Computed values

1. Rb11SbTe4 (I4/m, No. 87): HSE06+D3 ΔE_f -0.97 eV atom⁻¹
2. ordered CdSe0.8Te0.2 (R-3m, No. 166): r2SCAN meta-GGA ΔE_f -0.60 eV atom⁻¹
3. MgMnGa4Se8 (P-4, No. 81): r2SCAN+rVV10 ΔE_f -0.85 eV atom⁻¹
4. CuW2O6 (Amm2, No. 38): r2SCAN meta-GGA ΔE_f -2.01 eV atom⁻¹
5. C49O (R3m): HSE06 hybrid DFT ΔE_f 0.18 eV atom⁻¹
6. Ir6Zn5Ge (Cmmm, No. 65): r2SCAN meta-GGA ΔE_f -0.25 eV atom⁻¹
7. Fr2UI6 (Fm-3m): r2SCAN+U ΔE_f -1.46 eV atom⁻¹
8. Na2ThBr6 (P-31m, No. 162): r2SCAN+D3(BJ) ΔE_f -2.09 eV atom⁻¹
9. CoV3(PO4)6 (P1, No. 1): r2SCAN+U ΔE_f -2.27 eV atom⁻¹
10. NbNiGa (P-6m2, No. 187): r2SCAN meta-GGA ΔE_f -0.35 eV atom⁻¹
11. CsCl-type GdZn: r2SCAN meta-GGA ΔE_f -0.35 eV atom⁻¹
12. BiAlS3 (P21/m): r2SCAN+rVV10 ΔE_f -0.80 eV atom⁻¹
13. MgGeTeO6 (P42nm): r2SCAN+rVV10 ΔE_f -1.86 eV atom⁻¹
14. Zr2Sn2S4Se3Te (P3m1), 4 + 4 superlattice: r2SCAN+D3(BJ) ΔE_f -1.04 eV atom⁻¹
15. NbRhAu (I4mm, No. 107): mBEEF (remark: doubtful: it includes the strain energy of another functional's geometry) ΔE_f -0.41 eV atom⁻¹
16. La4Pt (P2/m): r2SCAN meta-GGA ΔE_f -0.44 eV atom⁻¹
17. IrMn8 (I4/mmm, No. 139): AM05 (remark: not the ground state; doubtful: it includes the strain energy of another functional's geometry) ΔE_f -0.03 eV atom⁻¹
18. MgZnInAl2 (I4mm, No. 107): r2SCAN meta-GGA ΔE_f 0.02 eV atom⁻¹
19. Nb2VCr (P4/mmm, No. 123): HSE06 hybrid DFT ΔE_f 0.30 eV atom⁻¹
20. TaAu2Cu (P4mm, No. 99): HSE06 hybrid DFT (remark: doubtful: it includes the strain energy of another functional's geometry) ΔE_f 0.02 eV atom⁻¹
21. La2AgAu (R3m, No. 160): DFT (PBEsol) ΔE_f -0.31 eV atom⁻¹
22. Cu2CdSnSTe3 (Cm, No. 8): TM (remark: doubtful: it includes the strain energy of another functional's geometry) ΔE_f -0.17 eV atom⁻¹
23. C6H10N3O6PZn (P-1, No. 2): r2SCAN+rVV10 ΔE_f -0.77 eV atom⁻¹
24. Ti6HgB8C (R3m, No. 160): r2SCAN meta-GGA ΔE_f -0.96 eV atom⁻¹